First-principles data

Ag₂Br₆Hf [R3̄] by r2SCAN+rVV10 => per-atom electron population of the occupied Ag(4d) states 9.9, silver 4d band centre (filled states only, valence band top at zero) -1.98 eV, per-atom electron population of the occupied Hf(5d) states 2.5, per-atom electron population of the occupied Br(4p) states 5.4, bromine 4p band centre (filled states only, valence band top at zero) -2.25 eV
PbReO4Cl [Pmn21] by r2SCAN => C44 19.2 GPa, C55 14.3 GPa, C66 9.6 GPa
BaMgGa2Sn2 [P-3m1] by r2SCAN => ε2^inter(3 eV) 12, ε2^inter(5 eV) 5.7
ZnBe2Te3 [Imm2] by r2SCAN+rVV10 => theoretical band gap 2.23 eV
CrRaS₃ [P6₃/mmc] by r2SCAN => ρλ along the worst axis 64.1 ×10⁻¹⁶ Ω m²
R-3m Sb(0001) on P42/mnm ZnF2(100) by r2SCAN+rVV10 => minimum atom–atom distance between film and substrate 2.90 Å, interfacial dipole shift -0.658 eV
Ag₂MgSnTe₄ [I4̄] by LDA => minimum optical phonon frequency ω_min at the Γ point (imaginary modes negative) 24.97 1/cm
In₂KO₃ [I4/mmm] by r2SCAN => electron Fröhlich coupling constant α 1.48, binding energy of the large electron polaron 76.2 meV, large-polaron mass m_pol (electrons) 0.429 m₀, ⟨ħω_LO⟩ 50 meV, high-frequency relative permittivity used in polaron modelling 3.86
AlLiS₄Zn₂ [I4̄], bands: hse06, direction: fastest, kelvin: 300, field: 100, length: 50 by ensemble Monte Carlo (on r2SCAN's valleys corrected by HSE06) => mean electron velocity over the first 50 nm of travel (E = 100 kV/cm) 1.46 10⁷ cm/s, Monte Carlo electron mobility along the field 290 cm2/V·s
FeN2 [Pnnm] by LDA => cell volume per atom 7.2 A^3/atom
Br₃ClCs₂Hg [Immm] by HSE06 => cell volume per atom 39.7 A^3/atom
PtNiSi [P42/mmc] by LDA => minimum optical phonon frequency ω_min at the Γ point (imaginary modes negative) 112.2 1/cm
Br₆CaRb₄ [R3̄c] by r2SCAN+rVV10 => √⟨u_c²⟩ of Rb at 298 K 0.162 Å, Rb RMS displacement ⊥ c at 298 K 0.177 Å, √⟨u_c²⟩ of Ca at 298 K 0.125 Å, Ca RMS displacement ⊥ c at 298 K 0.133 Å, √⟨u_c²⟩ of Br at 298 K 0.154 Å, Br RMS displacement ⊥ c at 298 K 0.161 Å
η6-Cu5Sn4 [C2] by MS2 => magnetic moment per atom 0.00 μB/atom
C6H7N3 [P21/c] by r2SCAN+rVV10 => C46 0.1 GPa
CoF₆FeNi [P4₂nm] by HSE06 => maximum absolute site-projected moment within Fe spheres 3.47 μ_B, maximum absolute site-projected moment within Co spheres 2.64 μ_B, maximum absolute site-projected moment within Ni spheres 1.75 μ_B